formula, symmetry, functional, result
Ca4NiSe5, R-3m, MACE-MPA-0 (machine-learned potential), "volume of the conventional unit cell (hexagonal axes, 30 atoms) 725.0 Å³; volume per atom 24.17 Å³"
NbV2, P6_3/mmc, DFT-PBEsol, cell volume V 176.6 Å³; number of formula units Z 4
SrCuH4, I4/mcm, SevenNet-l3i5 (machine-learned potential), volume of the unit cell (Z = 4) 289.0 Å³; volume per atom 12.04 Å³
SrRh2Sn2, Fmmm, rev-vdW-DF2, unit cell volume (Z = 4) 470.2 Å³